DFT results

Q: What does LDA give for CoGe<sub>4</sub>Ni (space group R-3m)?
A: The unit cell volume (hexagonal axes, 18 atoms) is 258.3 Å³ and the volume per atom is 14.35 Å³.

Task: estimate the PBEsol result for Ag<sub>4</sub>SbSn (space group C2/m).
Answer: unit cell volume 238.5 Å³ and number of atoms in the cell 12

Q: What does PET-OMat-S (machine-learned potential) give for Co<sub>2</sub>KSe<sub>2</sub> (space group I4/mmm)?
A: The unit cell volume (10 atoms) is 202.4 Å³.

Task: estimate the PBEsol result for Ag<sub>7</sub>AsS<sub>6</sub> (space group P2<sub>1</sub>3).
Answer: unit cell volume (56 atoms) 1107 Å³

Q: What does PBEsol give for half-Heusler GeHfPt?
A: The unit cell volume (Z = 4) is 228.4 Å³ and the volume per atom is 19.03 Å³.

Q: What does r2SCAN+D3(BJ) give for AgCl<sub>12</sub>Nb<sub>2</sub> (space group P-1)?
A: The unit cell volume (Z = 1) is 378.0 Å³.

Q: What does PET-OMat-S (machine-learned potential) give for Ta4VC5 (space group Immm)?
A: The unit cell volume (Z = 2) is 217.3 Å³.

Task: estimate the LDA result for AsS<sub>3</sub>Sb (space group C2/m).
Answer: unit cell volume 425.6 Å³ and number of formula units Z 4

Task: estimate the PBEsol result for BN (space group P-6m2).
Answer: unit cell volume (2 atoms) 11.60 Å³

Q: What does r2SCAN give for SnTe<sub>2</sub> (space group Fd-3m)?
A: The unit cell volume (Z = 16) is 1617 Å³.

Q: What does LDA give for fluorite-type LaH2 (space group Fm-3m)?
A: The unit cell volume is 171.6 Å³, the number of atoms in the cell is 12 and the volume per atom is 14.30 Å³.

Task: estimate the r2SCAN+rVV10 result for Cl<sub>3</sub>CsNi (space group P6<sub>3</sub>/mmc).
Answer: unit cell volume (10 atoms) 257.1 Å³

Task: estimate the PBEsol result for Cd<sub>2</sub>Hg<sub>2</sub>STe<sub>3</sub> (space group R3m).
Answer: unit cell volume (hexagonal axes, 24 atoms) 769.0 Å³

Q: What does PET-OMat-S (machine-learned potential) give for AgAlPdPt (space group P4mm)?
A: The unit cell volume (Z = 1) is 62.00 Å³.

Q: What does PBE give for InN<sub>4</sub>Sc<sub>2</sub>Y (space group I4/mmm)?
A: The unit cell volume (16 atoms) is 204.2 Å³.

Q: What does r2SCAN give for Al<sub>4</sub>InP<sub>3</sub>Sb<sub>2</sub> (space group R3m)?
A: The unit cell volume (hexagonal axes) is 747.8 Å³, the number of formula units Z is 3 and the volume per atom is 24.93 Å³.

Task: estimate the r2SCAN result for S<sub>4</sub>TiW (space group Imma).
Answer: unit cell volume 449.0 Å³ and number of atoms in the cell 24

Task: estimate the rMS-RPBEl result for Al<sub>3</sub>Cu<sub>2</sub>RhZr<sub>3</sub> (space group P-62m).
Answer: unit cell volume (Z = 1) 152.1 Å³ and volume per atom 16.90 Å³

Q: What does PET-MAD-S 1.6 (machine-learned potential) give for Al<sub>4</sub>Ba<sub>2</sub>Ga<sub>3</sub>Ge (space group P-4m2)?
A: The unit cell volume is 227.5 Å³ and the number of formula units Z is 1.

Task: estimate the r2SCAN result for Ag<sub>2</sub>Cs<sub>3</sub>F<sub>9</sub>Zn (space group P4/mmm).
Answer: unit cell volume 248.6 Å³ and number of atoms in the cell 15

Q: What does PBEsol give for double perovskite Ba<sub>2</sub>GdO<sub>6</sub>Sb?
A: The unit cell volume is 604.6 Å³ and the number of atoms in the cell is 40.

Q: What does r2SCAN give for Ge<sub>3</sub>Mn<sub>4</sub>Sc<sub>4</sub>Si (space group Pm) (remark: not the ground state)?
A: The unit cell volume (12 atoms) is 208.9 Å³.

Q: What does PET-OMat-S (machine-learned potential) give for AlMo<sub>4</sub>Ru<sub>5</sub> (space group P4/mmm)?
A: The unit cell volume is 145.6 Å³, the number of formula units Z is 1 and the volume per atom is 14.56 Å³.

Task: estimate the PBEsol result for C<sub>4</sub>Si<sub>3</sub>Ti (space group Cm).
Answer: unit cell volume 175.4 Å³, number of formula units Z 2 and volume per atom 10.96 Å³

Q: What does r2SCAN give for B<sub>6</sub>Nb<sub>5</sub>Rh<sub>4</sub> (space group Cc)?
A: The unit cell volume is 704.4 Å³ and the number of formula units Z is 4.

Task: estimate the PBEsol result for CSi<sub>3</sub> (space group P3m1).
Answer: unit cell volume 178.1 Å³ and number of formula units Z 3

Q: What does r2SCAN give for Ga<sub>3</sub>Rh<sub>2</sub>Sr (space group Cmcm)?
A: The unit cell volume is 447.6 Å³ and the number of formula units Z is 4.

Task: estimate the PBEsol result for AlAuCuInTe<sub>4</sub> (space group I-4).
Answer: unit cell volume 472.2 Å³, number of atoms in the cell 16 and volume per atom 29.51 Å³

Task: estimate the r2SCAN result for MnSi<sub>2</sub> (space group Cmce).
Answer: unit cell volume (Z = 16) 624.0 Å³ and volume per atom 13.00 Å³

Task: estimate the PBEsol result for MgAg2SnS4 (space group I-4).
Answer: unit cell volume 371.5 Å³ and number of atoms in the cell 16

Task: estimate the r2SCAN result for W2Al (space group I4/mmm).
Answer: unit cell volume (6 atoms) 93.30 Å³

Task: estimate the PBEsol result for C<sub>2</sub>Ge<sub>6</sub>Si<sub>7</sub>Ta (space group Imm2).
Answer: unit cell volume 589.3 Å³ and number of formula units Z 2